Calculated properties

Formula, Symmetry, Case, Method, Remark, Result
Nb2Ru3Si2, R3m, holes, HSE06 + SOC, -, maximum PF/τ at room temperature 14 ×10¹⁰ W/(m K² s); maximum PF/τ at 600 K 53 ×10¹⁰ W/(m K² s); maximum PF/τ at 900 K 91 ×10¹⁰ W/(m K² s)
Rb2SrPb2S4, C2/m, -, r2SCAN+rVV10, -, shortest Pb–S bond length 2.61 Å; shortest Sr–S bond length 2.98 Å; shortest Rb–S bond length 3.28 Å
Ag2GeHgS2Se2, C2, "neutral vacancy on the Ag sublattice (V_Ag), Ag-rich", DFT-r2SCAN, -, formation energy 0.62 eV
B8O, C2/m, -, r2SCAN shifted to the HSE06 gap, -, refractive index n for 589 nm light polarised at 38° to the c axis 2.57; refractive index n along [010] at λ = 589 nm 2.60; refractive index n at 36° from [100] (λ = 589 nm) 2.60
AgAlGeTe4, I-4, -, HSE06 + SOC, -, "conductivity-to-relaxation-time ratio (undoped, a direction, 600 K) 0.00045 ×10¹⁸ per Ω m s; conductivity-to-relaxation-time ratio (undoped, a direction, 900 K) 0.015 ×10¹⁸ per Ω m s; c-axis electrical conductivity per relaxation time σ/τ of the undoped material at 600 K 0.00048 ×10¹⁸ per Ω m s; c-axis electrical conductivity per relaxation time σ/τ of the undoped material at 900 K 0.017 ×10¹⁸ per Ω m s"
tetragonal GeO2(100) on a RbI(110) substrate, -, -, r2SCAN+rVV10, -, separation work 0.356 J/m2; shortest film–substrate distance 2.86 Å; interface dipole potential step ΔV 1.55 eV
Sm2MgIrO6 (samarium magnesium iridium oxide), P2_1/c, 193Ir Mössbauer spectrum, DFT-r2SCAN, -, Ir isomer shift relative to Ir metal -1.02 mm/s
LaCuSe2 (lanthanum copper selenide), P2_1/c, -, DFT-r2SCAN, -, K0 63 GPa
MnAuSn, F-43m, "(100) surface, ending in half a plane of Au over MnSn", DFT-r2SCAN, -, vacuum work function 4.43 eV
Co2FeGa2Ir2Mn, P-4m2, -, DFT-r2SCAN, -, K0 210 GPa
Tutton salt Tl2Ni(SO4)2·6H2O, -, -, r2SCAN+U, -, electron effective mass at 8° from [10−1] 5.1 mₑ; me* along b 6.0 mₑ; conduction-band effective mass 21° off the bc-plane normal 15 mₑ
Cs3Ho2Br9 (cesium holmium bromide), R-3c, -, r2SCAN+rVV10, -, zz component of the Cs electric-field-gradient tensor in its principal axis system -1.52 ×10²¹ V/m²; Cs quadrupolar asymmetry parameter ηQ 0.36; magnitude of e²qQ/h at the Cs site 0.126 MHz; highest nuclear quadrupole resonance frequency of cesium 0.027 MHz
Sm2BeO4 (samarium beryllium oxide), Pna2_1, -, DFT-PBEsol, 4f levels left out, calculated minimum direct band gap 3.73 eV
Ca3SiO, Pnma, "O vacancy, in the growth that favours it most", r2SCAN with HSE06 band edges, further charges may be stable, ΔHf (EF = E_VBM + Eg/2) 0.79 eV
WCo3Si5, I-4m2, -0.8% biaxial strain in the (001) plane, PET-MAD-S 1.6 (machine-learned potential), -, strain energy per atom 1.467 meV/atom; mean in-plane stress (negative in compression) -2.249 GPa
Li3NbO4, I-42m, -, PET-OMat-S (machine-learned potential), -, K0 59 GPa
intermetallic SrZn4, Cmcm, -, DFT-r2SCAN, -, Zn 3d electron count per atom (filled states) 10; centroid of the occupied Zn 3d PDOS (EF = 0) -7.36 eV
Zr2PdSb3 (zirconium palladium antimonide), P-4m2, +3% biaxial strain in the (001) plane, SCAN, -, density of states within about 0.2 eV of the Fermi energy 0.526 states/eV per atom; strain energy per atom 20.36 meV/atom; mean in-plane stress (negative in compression) 4.771 GPa
BaYCuS3 (barium yttrium copper sulfide), Cmcm, -, an optimally tuned hybrid (PBE-based), -, tuned short-range exact-exchange mixing parameter 31.6 %; quadratic spread of the Wannier function used to tune the functional 2.42 Å²
C6Si3Ta2Ti, P3m1, +1% biaxial strain in the (11-20) plane, optB88-vdW, "doubtful: the average over energy may be far from the value at the Fermi level itself, and can even change the other way", density of states within about 0.4 eV of the Fermi energy 0.310 states/eV per atom
TiMnFe4, P3m1, -, DFT-r2SCAN, -, net magnetization 1.98 μB/atom
intermetallic CaMgAu5, I-4m2, -, DFT-r2SCAN, -, zz component of the Ca electric-field-gradient tensor in its principal axis system 0.52 ×10²¹ V/m²; Ca quadrupolar asymmetry parameter ηQ 0.00; magnitude of e²qQ/h at the Ca site 0.517 MHz; highest nuclear quadrupole resonance frequency of calcium 0.111 MHz; zz component of the Mg electric-field-gradient tensor in its principal axis system -1.20 ×10²¹ V/m²; Mg quadrupolar asymmetry parameter ηQ 0.00
ZrTa2Be2C4 (zirconium tantalum beryllium carbide), R-3m, "(10-17) face, slab: large", "learned potential, on a structure that it relaxed and DFT didn't", -, "CO adsorption energy E_ads by machine-learned force field (MLFF-optimised geometry, not re-optimised with DFT) -0.66 eV"
Ge2Sn3Te6, R-3m, -, r2SCAN+rVV10, -, N_5s(EF) of Sn in states/(eV·Sn atom) 0.30; N_5p(EF) of Sn in states/(eV·Sn atom) 0.11; N_4s(EF) of Ge in states/(eV·Ge atom) 0.14; N_4p(EF) of Ge in states/(eV·Ge atom) 0.10; N_5s(EF) of Te in states/(eV·Te atom) 0.011; N_5p(EF) of Te in states/(eV·Te atom) 0.53